{"formula": "CdTcO4", "sg": "No. 15", "xc": "r²SCAN", "formation energy from the elements [eV per atom]": -1.5}
{"formula": "TiNbSiC", "sg": "P-3m1", "xc": "HSE06", "formation energy from the elements [eV per atom]": -0.8}
{"formula": "Ta2O5", "sg": "No. 10", "experimental value": "Ta2O5 (phase not stated): formation enthalpy -2050 kJ/mol (293 K)", "xc": "r²SCAN", "formation energy from the elements [eV per atom]": -3.1}
{"formula": "MgTaRu2", "sg": "No. 225", "xc": "HSE06", "remark": "doubtful: it includes the strain energy of another functional's geometry", "formation energy from the elements [eV per atom]": -0.5}
{"formula": "CaBiS2Br", "sg": "C2/m", "xc": "r2SCAN-L", "remark": "doubtful: it includes the strain energy of another functional's geometry", "formation energy from the elements [eV per atom]": -1.4}
{"formula": "B3P2N", "sg": "No. 156", "xc": "r²SCAN", "formation energy from the elements [eV per atom]": -0.4}
{"formula": "La4O", "sg": "Pm-3m", "xc": "r2SCAN+rVV10", "formation energy from the elements [eV per atom]": -1.2}
{"formula": "Y2MnCoSi2", "sg": "P-4m2", "xc": "r²SCAN", "formation energy from the elements [eV per atom]": -0.7}
{"formula": "SrCuSF", "sg": "P4/nmm", "xc": "SG4", "remark": "doubtful: it includes the strain energy of another functional's geometry", "formation energy from the elements [eV per atom]": -2.0}
{"formula": "Fe3CuBi4Te4", "sg": "No. 6", "xc": "PBEsol", "remark": "not the ground state", "formation energy from the elements [eV per atom]": 0.3}
{"formula": "CaY2HfSe6", "sg": "No. 12", "xc": "r²SCAN", "formation energy from the elements [eV per atom]": -2.0}
{"formula": "SnTeSe4", "sg": "No. 12", "xc": "HSE06+D3(BJ)", "formation energy from the elements [eV per atom]": -0.2}
{"formula": "Zn3Ge", "sg": "No. 221", "xc": "r2SCAN+D3(BJ)+SOC", "formation energy from the elements [eV per atom]": 0.2}
{"formula": "ZnH4C4O4", "sg": "No. 5", "xc": "r²SCAN", "formation energy from the elements [eV per atom]": -0.8}
{"formula": "MgPo", "sg": "F-43m", "xc": "r2SCAN+rVV10", "formation energy from the elements [eV per atom]": -0.7}
{"formula": "Ca2MoN3", "sg": "No. 2", "xc": "vdW-DF-C09", "remark": "doubtful: it includes the strain energy of another functional's geometry", "formation energy from the elements [eV per atom]": -1.3}